According to PBEsol, Cs5AgBr4 (space group I4/mmm, #139) has a calculated smallest direct gap of 1.541 eV.